Computed values

crystal  symmetry  case  method  remark  result
triclinic C20H20MnN2O8  P-1  -  r²SCAN+rVV10 shifted to the HSE06 gap  -  static refractive index n(0) 1.74; optical dielectric constant 3.03; refractive index n (λ = 589 nm) 1.78; birefringence in the long-wavelength limit 0.248; birefringence at 589 nm 0.285; photon energy hν at the 1 per micron onset of direct absorption 4.02 eV
SrRhGe2  Cmcm  -  r2SCAN  -  volume-normalised absorption cross-section of a small spherical particle in water over 400–700 nm 26 μm²/μm³; volume-normalised absorption cross-section of a small spherical particle in water over 700–1350 nm 6.9 μm²/μm³
monoclinic La4Bi2PTe  P2/m  -  r²SCAN+rVV10  -  V_zz at the P nucleus -0.51 ×10²¹ V/m²; asymmetry parameter of the electric field gradient at P 0.23; V_zz at the Te nucleus -3.03 ×10²¹ V/m²; asymmetry parameter of the electric field gradient at Te 0.03
Sc11Mg9Rh4  Cmmm  -  r2SCAN  -  mean atomic volume 21 Å3/atom
monoclinic FeV2O6  C2/c  -  r²SCAN+U  -  theoretical density 3.37 g/cm3; energy relative to competing phases 26 meV per atom
glassy Si56C31H7O6 (2.171 g/cc)  -  -  r²SCAN+rVV10  a learned potential made the glass  tensile modulus 116.503 GPa; mean nearest-neighbour bond distance 1.996 angstrom; formation energy 0.008 eV atom⁻¹; P -4.660 GPa
Fm-3m SrSe(100)/R-3m CuCrO2(11-20) stack  -  -  r²SCAN+rVV10  -  separation work 0.925 J/m^2; shortest film–substrate distance 2.56 angstrom; interface dipole (ID) -0.638 eV
orthorhombic ScPd8Al2  Immm  -  r2SCAN  -  average Bader volume per Sc atom 9.7 Å^3; average Bader volume per Pd atom 18.3 Å^3; average Bader volume per Al atom 6.2 Å^3
film of Pnma LaBO3(100) on Pnma Sr2Si(001)  -  -  r²SCAN+rVV10 with HSE06 band edges  -  valence-band offset (LaBO3 minus Sr2Si) -4.43 eV; conduction-band offset (LaBO3 minus Sr2Si) 1.51 eV
In3AlPAs3  R3m  -  HSE06  -  formation energy per atom -0.4 eV atom⁻¹
trigonal TiVN  P31m  -  r2SCAN  -  theoretical density 5.59 g/cm3; energy relative to competing phases 88 meV per atom; atomization energy per atom 5.98 eV atom⁻¹; density of states at the Fermi level 0.44 per eV per atom
orthorhombic Al5P3Se3  Pmm2  -  HSE06+SOC  -  thermopower S (undoped, T = 900 K) -418 uV/K
tetragonal MgMnVF6  P42nm  -  r²SCAN+U  -  effective mass of electrons in the (001) plane 0.57 m₀; electron effective mass along the c axis 0.54 m₀
rhombohedral Cs2ZnV3F12  R-3m  -  HSE06  -  calculated single-spin-channel band gap 8.43 eV
rhombohedral Al2(CN2)3  R-3c  -  evGW0 from r²SCAN  -  minimum vertical QP gap in eigenvalue-only self-consistent GW with fixed W (evGW0) 5.84 eV
tetragonal MnIn  P4/mmm  -  r2SCAN  -  average DOS within approximately ±0.2 eV of the Fermi level 0.616 states/eV per atom; avg. Fermi velocity v_F 4.916 10⁵ m/s; spin polarization around the Fermi energy -41.89 %; Voigt–Reuss–Hill shear modulus 35.31 GPa; isotropic Young's modulus in the Voigt–Reuss–Hill (VRH) scheme 86.89 GPa; elastic stiffness coefficient c11 99.18 GPa
(10-11)-oriented C14 HfAl2 surface  P63/mmc  top layer 2 Al, then Al and, on the other side, top layer Hf, then HfAl  r2SCAN  -  surface energy averaged over both terminations 1.85 J/m^2; average of the principal surface stresses (mean of both faces, tension positive) 2.5 N/m
La6NTe5  C2/m  -  r²SCAN+rVV10  -  density of electronic states at ε_F 0.65 per eV per atom
orthorhombic ordered PtGe0.5Si0.5  Pmc21  -  r2SCAN  -  average Bader volume per Pt atom 19.4 Å^3; average Bader volume per Ge atom 13.1 Å^3; average Bader volume per Si atom 11.1 Å^3
monoclinic Cs4Cu4MgCoAlF24  P2/m  -  r²SCAN+U  -  theoretical density 4.21 g/cm3; energy relative to competing phases 33 meV per atom
Ca8In2Ge  C2/m  -  r2SCAN  -  In 5s orbital occupancy per atom 1.6; normalized first moment of the occupied In 5s projected density of states about E_F -5.47 eV; In 5p orbital occupancy per atom 3.9; normalized first moment of the occupied In 5p projected density of states about E_F -1.33 eV; Ge 4s orbital occupancy per atom 1.7; normalized first moment of the occupied Ge 4s projected density of states about E_F -8.25 eV
K2(H6TeO6)(NO3)2·2H2O  P21/c  -  r2SCAN  -  N quadrupolar coupling magnitude 0.209 MHz; highest ν_NQR(N) 0.177 MHz; V_zz at the Te nucleus 3.43 ×10²¹ V/m²; asymmetry parameter of the electric field gradient at Te 0.47
tetragonal Ca2Ir  I4/mcm  -  r2SCAN  -  free-carrier plasma frequency 4.19 eV; root mean square (RMS) electron velocity on the Fermi surface 5.64 ×10⁵ m/s; resistivity–mean free path product (ρλ) 17.0 ×10⁻¹⁶ Ω m²; minimum plasma frequency 3.51 eV; largest principal plasma frequency 5.29 eV; figure of merit ρλ along the optimal transport axis 12.1 ×10⁻¹⁶ Ω m²
LuRhO3  Pnma  -  Boltzmann equation in r²SCAN  -  average phonon linewidth-to-frequency ratio at 300 K from the Boltzmann transport equation with r2SCAN 17.42 %